Al4N3P [Cm], +2.25% shear strain between [010] and [100]; GAM; strain energy per atom 1.815 meV/atom; τ 2.022 GPa